Calculated properties

compound & symmetry & theory & result \\
\hline
Pd6Pt2Al & C2/m, #12 & DFT-r2SCAN & free-carrier plasma frequency 5.03 eV; √⟨v_F²⟩ 3.43 ×10⁵ m/s; interconnect figure of merit ρλ 7.92 ×10⁻¹⁶ Ω m²; lowest Drude plasma frequency 3.76 eV; largest principal value of ωp 5.87 eV; resistivity–mean free path product along the best axis 5.81 ×10⁻¹⁶ Ω m² \\
Mg2Pt4In3 & Cmce & DFT-r2SCAN & free-carrier plasma frequency 4.48 eV; √⟨v_F²⟩ 6.65 ×10⁵ m/s; interconnect figure of merit ρλ 17.0 ×10⁻¹⁶ Ω m²; lowest Drude plasma frequency 3.53 eV; largest principal value of ωp 5.20 eV; resistivity–mean free path product along the best axis 13.1 ×10⁻¹⁶ Ω m² \\
Mg4Ir7Si6 & Im-3m, #229 & DFT-r2SCAN & free-carrier plasma frequency 2.70 eV; √⟨v_F²⟩ 3.13 ×10⁵ m/s; interconnect figure of merit ρλ 23.8 ×10⁻¹⁶ Ω m² \\
Sc2CoGaSe & P4/nmm, #129 & DFT-r2SCAN & free-carrier plasma frequency 2.64 eV; √⟨v_F²⟩ 3.27 ×10⁵ m/s; interconnect figure of merit ρλ 24.0 ×10⁻¹⁶ Ω m²; lowest Drude plasma frequency 1.60 eV; largest principal value of ωp 3.03 eV; resistivity–mean free path product along the best axis 18.1 ×10⁻¹⁶ Ω m² \\